According to HSE, Na2InGaSe4 in I-4 has a unit cell volume of 460.8 Å³, a number of atoms in the cell of 16 and a volume per atom of 28.80 Å³.

At the MACE-MPA-0 (machine-learned potential) level, Pb5S3Te2 in R-3m, No. 166 shows a unit cell volume (hexagonal axes) of 911.0 Å³ and a number of formula units Z of 3.

According to MACE-MPA-0 (machine-learned potential), V2CuS4 in Imm2 has a unit cell volume of 261.2 Å³ and a number of formula units Z of 2.

At the r²SCAN+U level, CaV3O5 in P21/m shows a unit cell volume of 189.9 Å³ and a number of atoms in the cell of 18.